Crystal  Space group  Theory  Cell volume [Å³]  Number of atoms in the cell
AlCu$_4$W  Cmmm  MACE-MPA-0 (machine-learned potential)  156.3  12